{"formula": "monoclinic Na₃MnRh₂S₆", "sg": "C2/m, No. 12", "xc": "r2SCAN shifted to the HSE06 gap", "refractive index at 40° from [001] at a wavelength of 589 nm": 2.19, "n (E ∥ b, λ = 589 nm)": 3.83, "589 nm refractive index along an indicatrix axis inclined at 22° to a": 3.84}
{"formula": "trigonal ordered W₀.₅Mo₀.₅TeSe", "sg": "P3m1, No. 156", "xc": "r2SCAN shifted to the HSE06 gap with spin–orbit coupling", "ordinary-ray index of refraction at a wavelength of 589 nm": 4.72, "index of refraction along c at a wavelength of 589 nm": 3.70}
{"formula": "PdVF6", "sg": "P-1", "xc": "r2SCAN+U shifted to the HSE06 gap", "589 nm refractive index along an indicatrix axis inclined at 51° to a": 1.82, "refractive index at 589 nm for light polarized at 21° to b": 1.87, "refractive index at 15° from [001] at a wavelength of 589 nm": 1.92}
{"formula": "triclinic SrZnFe(PO₄)₂", "sg": "P1̄, No. 2", "xc": "r2SCAN+U shifted to the HSE06 gap", "refractive index at 589 nm for light polarized at 34° to b": 1.73, "refractive index at 589 nm for light polarized at 56° to b": 1.74, "refractive index at 35° from [001] at a wavelength of 589 nm": 1.76}
{"formula": "orthorhombic LiAmTi₂O₆", "sg": "Pmc2₁, No. 26", "xc": "r2SCAN shifted to the HSE06 gap", "a-axis refractive index at 589 nm": 2.22, "n (E ∥ b, λ = 589 nm)": 2.29, "index of refraction along c at a wavelength of 589 nm": 2.20}
{"formula": "Ag2FeCrO4", "sg": "P-3m1", "xc": "r2SCAN+U shifted to the HSE06 gap", "ordinary-ray index of refraction at a wavelength of 589 nm": 2.66, "index of refraction along c at a wavelength of 589 nm": 2.55}
{"formula": "orthorhombic Rb₂NaVSe₄", "sg": "Fddd, No. 70", "xc": "r2SCAN+rVV10 shifted to the HSE06 gap", "a-axis refractive index at 589 nm": 2.57, "n (E ∥ b, λ = 589 nm)": 2.50, "index of refraction along c at a wavelength of 589 nm": 2.46}
{"formula": "triclinic RbInI₃", "sg": "P1̄, No. 2", "xc": "r2SCAN+rVV10 shifted to the HSE06 gap", "refractive index at 589 nm for light polarized at 16° to b": 2.07, "refractive index at 36° from [001] at a wavelength of 589 nm": 2.10, "refractive index at 54° from [001] at a wavelength of 589 nm": 2.16}